First-principles data

With r²SCAN, we obtain for PtAlSn in #216 an E above hull of 45 meV/atom, an E_coh of 4.88 eV/atom, a density of states at the Fermi level of 0.33 per eV per atom, a Sommerfeld constant without mass enhancement of 2.34 mJ/(mol K²), a crystal density of 9.65 g/cm³ and a formation energy per atom including spin-orbit coupling of -0.695 eV/atom.
With r²SCAN, we obtain for WMoCr14 in #123 an E above hull of 69 meV/atom, an E_coh of 3.83 eV/atom, a density of states at the Fermi level of 0.15 per eV per atom, a Sommerfeld constant without mass enhancement of 5.6 mJ/(mol K²), a crystal density of 7.91 g/cm³ and a formation energy per atom including spin-orbit coupling of 0.070 eV/atom.
With r²SCAN, we obtain for Sr2IrSn6 in #38 an E above hull of 97 meV/atom, an E_coh of 3.77 eV/atom, a density of states at the Fermi level of 0.50 per eV per atom, a Sommerfeld constant without mass enhancement of 10.53 mJ/(mol K²), a crystal density of 6.90 g/cm³ and a formation energy per atom including spin-orbit coupling of -0.405 eV/atom.
With r2SCAN, quasi-harmonic to first order, at constant pressure, with the electrons' part, if any, we obtain for La3Te4 in I-43d a Cp(300 K) from r2SCAN of 181.3 J/(mol K).
With r2SCAN, harmonic, we obtain for HfVSi in #139 a r2SCAN first phonon gap ω_top/ω_bottom (no gap = 1) of 1.13, a vibrational zero-point energy at the r²SCAN level of 44.4 meV/atom, a harmonic vibrational entropy at 298 K from r2SCAN of 78.0 J/(mol K) and a r2SCAN harmonic volumetric specific heat at 298 K of 2.296 MJ/(m³·K).
Calculations on Fe2Pd2Pt5 in #12 with r²SCAN yield an E above hull of 59 meV/atom, an E_coh of 5.30 eV/atom, a density of states at the Fermi level of 0.65 per eV per atom, a Sommerfeld constant without mass enhancement of 13.77 mJ/(mol K²), a crystal density of 16.32 g/cm³ and a formation energy per atom including spin-orbit coupling of -0.181 eV/atom.
Calculations on Y4Ga3 in R-3 with r²SCAN yield an E above hull of 136 meV/atom, an E_coh of 4.12 eV/atom, a density of states at the Fermi level of 0.65 per eV per atom, a Sommerfeld constant without mass enhancement of 10.64 mJ/(mol K²) and a crystal density of 5.54 g/cm³.
Calculations on La3Y13O24 in #5 with r²SCAN yield a constant-volume heat capacity at 50 K of 108 J/(mol K), a constant-volume heat capacity at 100 K of 336 J/(mol K), a constant-volume heat capacity at 200 K of 668 J/(mol K), a constant-volume heat capacity at 298 K of 816 J/(mol K), a constant-volume heat capacity at 600 K of 948 J/(mol K) and a constant-volume heat capacity at 1000 K of 980 J/(mol K).
Calculations on V5S8 in #12 (+1.5% equibiaxial strain in (100)) with PBEsol+DMFT yield a linear specific heat coefficient γ of 77.74 mJ/(mol K²).
Calculations on Zn2NiSi in #194 with PBEsol+DMFT yield a linear specific heat coefficient γ of 3.868 mJ/(mol K²).
With r²SCAN, we obtain for Mo0.59Ta0.41 metallic glass (remark: a learned potential made the glass) a vibrational entropy at 300 K of 4.38 k_B per atom and a vibrational zero-point energy of 27.6 meV/atom.
Calculations on SrCa2CuF8 in #2 with r²SCAN yield an entropy of lattice vibrations at 50 K of 23 J/(mol K), an entropy of lattice vibrations at 100 K of 83 J/(mol K), an entropy of lattice vibrations at 200 K of 209 J/(mol K), an entropy of lattice vibrations at 298 K of 307 J/(mol K), an entropy of lattice vibrations at 600 K of 502 J/(mol K) and an entropy of lattice vibrations at 1000 K of 650 J/(mol K).